First-principles data

When Hf<sub>4</sub>Zr<sub>2</sub>GaSb<sub>2</sub> (Amm2) is calculated with GGA-PBEsol, the conventional cell volume (Z = 2) is 374.6 Å³. We ran HSE on double perovskite Ba<sub>2</sub>YSbO<sub>6</sub> and found that its conventional cell volume is 595.6 Å³ and its number of formula units Z is 4. We ran HISS on TaCo<sub>2</sub>Al<sub>5</sub> (I4/mmm) and found that its conventional cell volume is 212.3 Å³ and its number of formula units Z is 2. We ran r²SCAN on AlVO4 (F-43m) and found that its conventional cell volume is 502.5 Å³ and its number of atoms in the cell is 24. We ran r²SCAN on Hf<sub>2</sub>Ta<sub>2</sub>C<sub>3</sub> (C2/m) and found that its conventional cell volume is 185.7 Å³ and its number of atoms in the cell is 14. We ran MACE-MPA-0+D3(BJ) (machine-learned potential) on PbAl2HfO6 (Imm2) and found that its conventional cell volume is 214.7 Å³ and its number of formula units Z is 2. When YAgGa (C2/m) is calculated with r²SCAN, the conventional cell volume (Z = 4) is 252.1 Å³. We ran PBE+D3(BJ) on ReSSe (P6<sub>3</sub>mc) and found that its conventional cell volume is 106.9 Å³ and its number of formula units Z is 2. We ran r²SCAN on RaIrB (Cmce) and found that its conventional cell volume is 546.2 Å³ and its number of atoms in the cell is 24. We ran r²SCAN on FrAu<sub>3</sub>SeS (Cm) and found that its conventional cell volume is 379.1 Å³, its number of atoms in the cell is 12 and its volume per atom is 31.59 Å³. We ran PET-OMat (a learned potential that was trained on PBE), at its own relaxed structure and not DFT's on B2 ScRu (Pm-3m) and found that its conventional cell volume is 33.12 Å³, its number of formula units Z is 1 and its volume per atom is 16.56 Å³. When Y<sub>5</sub>CoAg<sub>4</sub> (P4/mmm) is calculated with r²SCAN, the conventional cell volume (Z = 1) is 229.9 Å³.